Simulation summary

Compound	Symmetry	Case	Functional	Remark	Result
Rb4Ce3TbS8	R-3m	-	r2SCAN+rVV10	-	mean atoms-in-molecules (AIM) basin volume for Rb 28.0 Å³; mean atoms-in-molecules (AIM) basin volume for Ce 20.7 Å³; mean atoms-in-molecules (AIM) basin volume for Tb 16.7 Å³; mean atoms-in-molecules (AIM) basin volume for S 34.2 Å³
tetragonal Y2Rh5B2Sb	P4/mbm	-	r²SCAN	-	distance between the nearest rhodium and boron atoms 2.27 angstrom; distance between the nearest yttrium and boron atoms 2.75 angstrom; distance between the nearest rhodium and antimony atoms 2.78 angstrom
Mn3CoSn8	P422	-	GGA-PBEsol	doubtful	wavenumber of the lowest-lying optical phonon at the Brillouin zone centre (negative if imaginary) 78.79 cm⁻¹
tetragonal GaHfSbO6	P4_2nm	-	r²SCAN	-	highest thickness-shear piezoelectric coupling K² 0.6 %; largest thin-film piezoelectric coefficient e31,f 0.39 C/m2; energy harvesting figure of merit in the optimum orientation 1.1 GPa
indium phosphide (110) [F-43m]/indium monosulfide (010) [Pnnm] heterostructure	-	-	r2SCAN+rVV10 with HSE06 band edges	-	valence band lineup (InP measured from InS) 0.09 eV; conduction band lineup (InP measured from InS) -0.42 eV
MgZn4S5	P3m1	S vacancy, site 1a at 0 0 0.13	r2SCAN with HSE06 band edges	-	ZPL position for electron capture by a center of charge +1 2.10 eV; reorganisation energy λ for electron capture by a centre of charge +1 1.16 eV; avg. phonon energy (e⁻ capture at q = +1) 21 meV; lower bound on the Huang–Rhys factor S for electron capture in charge state +1 56.1; classical NMP barrier (e⁻ capture, initial charge state +1) 0.19 eV; emission peak energy for radiative electron capture in charge state +1 0.94 eV
orthorhombic YBe2B4O8(BO3)	Pna2_1	-	r2SCAN with spin–orbit coupling	-	spin-orbit-induced spin splitting in the valence band 1 meV; spin splitting ΔCB 0.00 meV
tetragonal MgCo4Ga5	P4/mmm	-	r²SCAN	-	formation energy per atom -0.14 eV per atom
tetragonal Mg2ZrAg3	P4/mmm	-	r²SCAN	-	electronic DOS at the Fermi energy 0.44 per eV per atom
columbite magnesium metaniobate	-	neutral vacant Nb site, Nb-rich	r²SCAN	-	defect formation energy 14.11 eV
orthorhombic Sr4CrTiV2O12	Cmmm	-	r2SCAN+U	-	energy of the lowest non-ferromagnetic order relative to the ferromagnetic state -40 meV per magnetic atom
tetragonal YbRh2Ge2	I4/mmm	-	r²SCAN	metallic, and in good metals electrons carry most of the heat	Pugh's ratio B/G 1.92; longitudinal sound velocity vL 4.65 km s⁻¹; transverse speed of sound 2.58 km s⁻¹; Debye velocity 2.87 km s⁻¹; T_Debye 329 K; minimal lattice thermal conductivity (k_min) 0.81 W/(m K)
orthorhombic Ba2BiInSe5	Cmc2_1	-	r2SCAN with spin–orbit coupling	-	Seebeck coefficient Sa of the undoped material at 900 K -479 μV K⁻¹; Seebeck coefficient along b at zero doping and T = 900 K -264 μV K⁻¹; Seebeck tensor component Scc at 900 K without doping 385 μV K⁻¹
tetragonal In2TeSe4	I4/m	As substitutional on Se	r2SCAN+rVV10 with HSE06 band edges	-	acceptor ionization energy (0/-1) 0.69 eV; Ec − ε(0/-1) 1.36 eV
triclinic ordered Sr1.5Ca0.5NiWO6	P1	-	r2SCAN+U	-	modulus of rigidity 73.6 GPa; elastic modulus 191 GPa; Poisson's ratio σ 0.29; theoretical density 6.71 g/cm³; hydrostatic bulk modulus 154 GPa; universal anisotropy index A^U 0.08
YMgIn	P-62m	-	r²SCAN	-	smallest principal value of the plasma frequency tensor 1.31 eV; largest principal value of the plasma frequency tensor 2.29 eV; ħω_p,a 1.31 eV; unscreened plasma frequency along b 1.31 eV; unscreened plasma frequency along c 2.29 eV; root mean square Fermi velocity 4.70 10⁵ m/s